Computed values

## CoAu₂Sn₆ (P2₁/c)
r²SCAN results
electrons per atom (filled shells, Sn 5p): 2.5
band centre from the Fermi level (filled shells, Sn 5p): -3.52 eV

## manganese pyrovanadate (Mn₂V₂O₇) (P2₁/c)
r2SCAN+U results
bulk over shear modulus: 2.48
longitudinal sound speed: 5.85 km/s
transverse sound speed: 3.00 km/s
mean sound speed: 3.36 km/s
Debye temperature: 428 K
minimum lattice thermal conductivity: 1.2 W/(m K)